First-principles data

MgMnMo2N4 in P2/c, no. 13 (at T = 600 K) was studied in r²SCAN, where its phononic part of the thermal conductivity equals 12 W/mK, its phonon thermal conductivity of the isotopically pure crystal equals 13 W/mK, its lattice thermal conductivity at a grain size of 100 nm equals 11 W/mK, its lattice thermal diffusivity (D_lat) equals 3.3 mm²/s, its isochoric volumetric heat capacity equals 3.79 MJ/(m³ K) and its heat-capacity-weighted anharmonic phonon linewidth as a percentage of frequency equals 1.3. orthorhombic Ba2EuCu3O7 was studied in r²SCAN, where its shear elastic modulus equals 63.9 GPa, its Young's modulus E equals 164 GPa, its Poisson's ratio (μ) equals 0.28, its theoretical density equals 6.95 g/cm³, its K equals 120 GPa and its universal anisotropy index (5G_V/GR + KV/KR − 6) equals 0.39. rhombohedral Bi2Te2S(0001) grown on monoclinic AlNbO4(001) was studied in r2SCAN+rVV10 with HSE06 band edges, where its valence band offset (Bi2Te2S relative to AlNbO4) equals 3.07 eV and its conduction band offset (Bi2Te2S relative to AlNbO4) equals -1.82 eV. Within r²SCAN, LiTi4N5 in C2/m, no. 12 is found to have a bulk elastic modulus of 253 GPa. Cs2Hg2I4Br2·H2O in Pc, no. 7 was studied in r2SCAN+rVV10 shifted to the HSE06 gap, where its direct absorption edge (α = 1 μm⁻¹) equals 2.95 eV, its calculated optical absorption onset relative to Eg equals 0.11 eV, its direct absorption edge (α = 10 μm⁻¹) equals 3.49 eV, its direct contribution to the absorption coefficient at 589 nm equals 0.00 per μm and its photovoltaic efficiency limit of a 0.5 μm film from direct optical transitions equals 5.1 %. HgCd3GeTe6 in C2 was studied in HSE06, where its calculated VBM–CBM gap equals 1.4 eV. Within HSE06, SrLaMn2O6 in I-42m is found to have a calculated bandgap Eg for a single spin orientation of 4.16 eV. Within r2SCAN+rVV10, TlBa3US6 in R-3c, no. 167 is found to have a per-atom electron population of the occupied U(5f) states of 2.8, a uranium 5f band centre (filled states only, valence band top at zero) of -1.04 eV, a per-atom electron population of the occupied S(3p) states of 4.9 and a sulfur 3p band centre (filled states only, valence band top at zero) of -1.99 eV. Within r²SCAN, the (100) facet of zinc-blende ZnO (terminated by a half layer of Zn, with O beneath, from the bulk band edges) is found to have a surface ionization potential (IP) of 5.4 eV. Measurements on ZnO (P63mc) find a surface ionisation energy of 8 eV (approximate). Within r²SCAN, Ta2WMo6 in C2/m, no. 12 is found to have an elastic constant C46 of 25.3 GPa. Within r2SCAN+rVV10 with HSE06 band edges, a F atom occupying an O lattice site in AgVO3·H2O in Pnma, no. 62 (4c site (0.45, 0.25, 0.84)) (remark: further charges may be stable) is found to have a no. of unpaired e⁻ (charge +1) of 0.00 and a no. of unpaired e⁻ (charge 0) of 1. Within GGA-PBEsol, a neutral Ge-site vacancy in CaCuPtGe2 in I-4m2, no. 119 (25-atom cell, chemical potentials of the pure elements) is found to have a defect formation enthalpy ΔHf of 1.5 eV.